Simulation summary

According to r2SCAN meta-GGA, BaSrHfZrO$_{6}$ (P2$_{1}$) has an electron Fröhlich coupling constant of 2.53, an electron polaron binding energy of 175 meV, a polaronic electron mass of 1.1 m₀ and an average energy of the polar longitudinal-optic modes of 67 meV. According to r2SCAN meta-GGA, Pb$_{2}$SiS$_{4}$ (P2$_{1}$/c) has an electron Fröhlich coupling constant of 2.70, an electron polaron binding energy of 55 meV, a polaronic electron mass of 1.2 m₀, a hole polaron coupling constant (Froehlich alpha) of 5.07, a hole polaron binding energy of 108 meV and an average energy of the polar longitudinal-optic modes of 20 meV. At the r2SCAN meta-GGA level, KOH (P2$_{1}$/c) shows an electron Fröhlich coupling constant of 3.67, an electron polaron binding energy of 162 meV, a polaronic electron mass of 1.1 m₀, a hole polaron coupling constant (Froehlich alpha) of 9.83 and an average energy of the polar longitudinal-optic modes of 42 meV. According to r2SCAN meta-GGA, Zn$_{2}$GeSiAs$_{4}$ (I$\bar{4}$) has an electron Fröhlich coupling constant of 0.085, an electron polaron binding energy of 2.9 meV, a polaronic electron mass of 0.18 m₀, a hole polaron coupling constant (Froehlich alpha) of 0.106, a hole polaron binding energy of 3.6 meV and an average energy of the polar longitudinal-optic modes of 34 meV. At the r²SCAN+rVV10 and r²SCAN level, O'-form P$_{2}$O$_{5}$ shows an electron Fröhlich coupling constant of 1.80, an electron polaron binding energy of 181 meV, a polaronic electron mass of 0.80 m₀, a hole polaron coupling constant (Froehlich alpha) of 5.36 and an average energy of the polar longitudinal-optic modes of 98 meV. According to r2SCAN meta-GGA, half-Heusler LiCdAs has an electron Fröhlich coupling constant of 0.151, an electron polaron binding energy of 4.4 meV, a polaronic electron mass of 0.042 m₀, a hole polaron coupling constant (Froehlich alpha) of 0.455, a hole polaron binding energy of 13 meV and a hole-polaron mass m$_{pol}$ of 0.44 m₀. According to r²SCAN+rVV10 and r²SCAN, Hf$_{3}$ZrS$_{8}$ (R$\bar{3}$m) has an electron Fröhlich coupling constant of 1.37, an electron polaron binding energy of 50 meV, a polaronic electron mass of 0.69 m₀, a hole polaron coupling constant (Froehlich alpha) of 1.77, a hole polaron binding energy of 67 meV and a hole-polaron mass m$_{pol}$ of 1.2 m₀. At the r2SCAN meta-GGA level, BaMg$_{2}$(BO$_{3}$)$_{2}$ (P$\bar{1}$) shows an electron Fröhlich coupling constant of 3.75, an electron polaron binding energy of 169 meV, a polaronic electron mass of 1.2 m₀ and an average energy of the polar longitudinal-optic modes of 43 meV. According to r2SCAN meta-GGA, Ca2AgSbO6 (P21/m) has an electron Fröhlich coupling constant of 1.80, an electron polaron binding energy of 105 meV, a polaronic electron mass of 1.7 m₀ and an average energy of the polar longitudinal-optic modes of 57 meV. According to r2SCAN meta-GGA, SnW$_{2}$O$_{8}$ (P2/c) has an electron Fröhlich coupling constant of 2.18, an electron polaron binding energy of 147 meV, a polaronic electron mass of 1.4 m₀ and an average energy of the polar longitudinal-optic modes of 66 meV. According to r2SCAN meta-GGA, LiInW$_{2}$O$_{8}$ (C2/c) has an electron Fröhlich coupling constant of 3.97, an electron polaron binding energy of 304 meV, a hole polaron coupling constant (Froehlich alpha) of 3.85, a hole polaron binding energy of 288 meV and an average energy of the polar longitudinal-optic modes of 71 meV. According to r²SCAN+rVV10 and r²SCAN, Zn2P2Se6 (C2/m) has an electron Fröhlich coupling constant of 0.767, an electron polaron binding energy of 15 meV, a polaronic electron mass of 0.23 m₀, a hole polaron coupling constant (Froehlich alpha) of 1.31, a hole polaron binding energy of 26 meV and a hole-polaron mass m$_{pol}$ of 0.72 m₀. At the r2SCAN meta-GGA level, LaBiO$_{3}$ (C2/c) shows an electron Fröhlich coupling constant of 3.09, an electron polaron binding energy of 130 meV, a polaronic electron mass of 1.3 m₀ and an average energy of the polar longitudinal-optic modes of 40 meV. At the r2SCAN meta-GGA level, Sr$_{5}$Ca$_{3}$Si$_{4}$ (Pm) shows an electron Fröhlich coupling constant of 0.514, an electron polaron binding energy of 14 meV, a polaronic electron mass of 0.28 m₀, a hole polaron coupling constant (Froehlich alpha) of 0.946, a hole polaron binding energy of 26 meV and a hole-polaron mass m$_{pol}$ of 0.93 m₀. According to r2SCAN meta-GGA, BaSbF$_{5}$ (Pbcm) has an electron Fröhlich coupling constant of 4.26, an electron polaron binding energy of 196 meV, a polaronic electron mass of 2.1 m₀, a hole polaron coupling constant (Froehlich alpha) of 8.11 and an average energy of the polar longitudinal-optic modes of 43 meV. At the r2SCAN meta-GGA level, NaHF$_{2}$ (R$\bar{3}$m) shows an electron Fröhlich coupling constant of 4.08, an electron polaron binding energy of 370 meV, a polaronic electron mass of 1.6 m₀, a hole polaron coupling constant (Froehlich alpha) of 12.6 and an average energy of the polar longitudinal-optic modes of 85 meV.